Within r2SCAN, a neutral S vacancy defect in cobalt gallium sulfide CoGa2S4 (#82) (S-rich conditions) is found to have a defect formation energy of 3.12 eV.